{"formula": "Au₃Rh₂NiAg₆", "sg": "Cmmm, #65", "xc": "AM05", "remark": "another spin order may be lower", "net moment per formula unit [μB]": 1.23}
{"formula": "ScCoTe", "sg": "F-43m, #216", "xc": "r2SCAN+rVV10", "total magnetic moment per formula unit [μB]": 0.00}
{"formula": "Co₂YSi₂", "sg": "I4/mmm, #139", "xc": "GGA-PBE", "total spin moment per formula unit [μB]": 0.00}
{"formula": "orthorhombic TiSm₂O₅", "xc": "HSE", "remark": "4f moments left out", "total magnetic moment [μB per formula unit]": 0.00}
{"formula": "BaCrSe3", "sg": "Pm-3m", "xc": "GGA-PBEsol", "remark": "not the ground state", "net magnetic moment [μB/formula unit]": 2.58}
{"formula": "CdPb3Cu2O6", "sg": "P4mm", "xc": "HSE", "remark": "another spin order may be lower", "magnetic moment [μB per formula unit]": 0.87}
{"formula": "Ti3VN4", "sg": "Pm-3m", "xc": "r²SCAN", "magnetic moment [μB/formula unit]": 0.00}
{"formula": "SrSCl", "sg": "Immm, #71", "xc": "r2SCAN+rVV10", "total spin moment [μB/formula unit]": 0.00}